Calculated properties

Task: estimate the DFT-r2SCAN result for CsZn2(BO3)Cl2 (R32) (remark: signs depend on the cell's orientation).
Answer: piezoelectric matrix element e$_{11}$ (stress-charge form) 0.12 C m⁻² and piezoelectric matrix element e$_{14}$ (stress-charge form) -0.01 C m⁻²

Task: estimate the DFT-r2SCAN result for YAl7N8 (Cm) (remark: signs depend on the cell's orientation).
Answer: piezoelectric matrix element e$_{31}$ (stress-charge form) -0.05 C m⁻², piezoelectric matrix element e$_{32}$ (stress-charge form) 0.27 C m⁻², piezoelectric matrix element e$_{33}$ (stress-charge form) -0.12 C m⁻² and piezoelectric matrix element e$_{35}$ (stress-charge form) -0.38 C m⁻²

Task: estimate the r2SCAN+rVV10 and r2SCAN result for Ag2HgSiTe3Se (Cm) (remark: signs depend on the cell's orientation).
Answer: piezoelectric matrix element e$_{31}$ (stress-charge form) -0.05 C m⁻², piezoelectric matrix element e$_{32}$ (stress-charge form) -0.11 C m⁻², piezoelectric matrix element e$_{33}$ (stress-charge form) 0.08 C m⁻² and piezoelectric matrix element e$_{35}$ (stress-charge form) -0.08 C m⁻²

Q: What does r2SCAN+U and HSE06 give for Mn$_{5}$MgO$_{7}$F (R3m, No. 160) (remark: signs depend on the cell's orientation)?
A: The piezoelectric matrix element e$_{15}$ (stress-charge form) is -0.18 C m⁻², the piezoelectric matrix element e$_{22}$ (stress-charge form) is -0.07 C m⁻², the piezoelectric matrix element e$_{31}$ (stress-charge form) is -0.04 C m⁻² and the piezoelectric matrix element e$_{33}$ (stress-charge form) is -0.18 C m⁻².

Q: What does DFT-r2SCAN give for B2CS (I-42d) (remark: signs depend on the cell's orientation)?
A: The piezoelectric matrix element e$_{14}$ (stress-charge form) is 0.88 C m⁻² and the piezoelectric matrix element e$_{36}$ (stress-charge form) is 0.81 C m⁻².